Simulation summary

Calculations on the Se vacancy (VSe) in ScPSe3S (P-1) (site 2i at 0.12 0.54 0.79, in the growth that favours it most) with r2SCAN+rVV10 with HSE06 band edges (remark: further charges may be stable) yield a formation energy ΔEf with the Fermi level at the center of the bandgap of 0.96 eV.
With r2SCAN+rVV10 with HSE06 band edges, we obtain for the Sr vacancy (VSr) in antiperovskite Sr3BiN (in the growth that favours it most) (remark: further charges may be stable) a formation energy ΔEf with the Fermi level at the center of the bandgap of 1.64 eV.
Calculations on a substitutional Tl impurity at the Pb site (TlPb) in lead tetraborate (PbB4O7) (Pmn2_1) (in the growth that favours it most) with r2SCAN with HSE06 band edges yield a formation energy ΔEf with the Fermi level at the center of the bandgap of -0.02 eV.
With r2SCAN with HSE06 band edges, we obtain for the N vacancy (VN) in ZnAl2GeN4 (I-42m) (in equilibrium with the phases into which the crystal would decompose) a formation energy ΔEf with the Fermi level at the center of the bandgap of 2.74 eV.
Calculations on Se vacancy in AgHg2AlSe4 (I-42m) (in the growth that favours it most) with r2SCAN+rVV10 with HSE06 band edges (remark: further charges may be stable) yield a formation energy ΔEf with the Fermi level at the center of the bandgap of 1.27 eV.
Calculations on a substitutional Br impurity at the Cl site (BrCl) in C8H14ClGaN6S2 (P-1) (in equilibrium with the phases into which the crystal would decompose) with r2SCAN+rVV10 with HSE06 band edges yield a formation energy ΔEf with the Fermi level at the center of the bandgap of -0.01 eV.
Calculations on a substitutional O impurity at the Te site (OTe) in wurtzite beryllium telluride (P6_3mc) (in the growth that favours it most) with r2SCAN with HSE06 band edges yield a formation energy ΔEf with the Fermi level at the center of the bandgap of 2.91 eV.
With r2SCAN+rVV10 with HSE06 band edges, we obtain for a substitutional Te impurity at the As site (TeAs) in Sr3As4 (Fdd2) (site 16b at 0.09 0.33 0.48, in the growth that favours it most) a formation energy ΔEf with the Fermi level at the center of the bandgap of 1.00 eV.
With r2SCAN with HSE06 band edges, we obtain for interstitial H (H_i) in SrCaSi (Pnma) (in the growth that favours it most) (remark: further charges may be stable) a formation energy ΔEf with the Fermi level at the center of the bandgap of 0.71 eV.
With r2SCAN with HSE06 band edges, we obtain for the N self-interstitial (N_i) in Sm2O2(CN2) (P-3m1) (in the growth that favours it most) (remark: further charges may be stable) a formation energy ΔEf with the Fermi level at the center of the bandgap of 4.61 eV.
With r2SCAN+rVV10 with HSE06 band edges, we obtain for a substitutional P impurity at the S site (PS) in antimony sulfide (Sb2S3) (C2/m) (site 4i at 0.29 0 0.37, in the growth that favours it most) (remark: further charges may be stable) a formation energy ΔEf with the Fermi level at the center of the bandgap of 1.08 eV.
Calculations on the Se self-interstitial (Se_i) in clausthalite (lead selenide) (in the growth that favours it most) with r2SCAN+rVV10 with HSE06 band edges yield a formation energy ΔEf with the Fermi level at the center of the bandgap of 1.72 eV.
Calculations on Cl on O's site in La2Zr2O7 (C2/m) (site 2c at 0 0 0.5, in the growth that favours it most) with r2SCAN with HSE06 band edges yield a formation energy ΔEf with the Fermi level at the center of the bandgap of -0.11 eV.
With r2SCAN with HSE06 band edges, we obtain for interstitial Cu (Cu_i) in zinc-blende beryllium sulfide (F-43m) (in the growth that favours it most) (remark: further charges may be stable) a formation energy ΔEf with the Fermi level at the center of the bandgap of 2.52 eV.
With r2SCAN+rVV10 with HSE06 band edges, we obtain for a substitutional Mg impurity at the Cu site (MgCu) in CuGaTeSe (Cc) (in the growth that favours it most) a formation energy ΔEf with the Fermi level at the center of the bandgap of 0.87 eV.
Calculations on the O self-interstitial (O_i) in silicon oxide phosphate (Si5O(PO4)6) (R-3) (in the growth that favours it most) with r2SCAN with HSE06 band edges (remark: further charges may be stable) yield a formation energy ΔEf with the Fermi level at the center of the bandgap of 2.63 eV.